Calculated properties

formula, symmetry, method, result
triclinic K4CoMo4O15, "P-1, No. 2", r²SCAN+U, effective mass of electrons (15° from the normal to the a–c plane) 11 mₑ; electron effective mass along a direction 15° from [001] 30 mₑ
orthorhombic BaNiO2, "Cmcm, No. 63", r²SCAN+U, me*[001] 1.1 mₑ; conduction-band effective mass along a 1.8 mₑ; electron effective mass along [010] 3.0 mₑ